Computed values

compound; space group; method; reflectance at 450 nm [%]; reflectance at 550 nm [%]; reflectance at 633 nm [%]; reflectance at 650 nm [%]
cubic ScNiCuIn; #216; DFT-r2SCAN; 35; 46; 61; 61
tetragonal Sc₃MgHf₂; #123; DFT-r2SCAN; 50; 56; 55; 55
tetragonal Y₃PdAu₂; #123; DFT-r2SCAN; 24; 37; 59; 64
orthorhombic Mg₂ZnGa₂; #38; DFT-r2SCAN; 80; 80; 79; 79
orthorhombic Ba₂ZnSi; #38; DFT-r2SCAN; 42; 41; 39; 39
orthorhombic La₃Al₁₁; #71; DFT-r2SCAN; 64; 63; 64; 64
tetragonal Ca₂Pt₄Ge₃Sb; #115; DFT-r2SCAN; 46; 52; 64; 66
monoclinic Y₄SbTe₂S; #10; r²SCAN+rVV10; 26; 29; 30; 31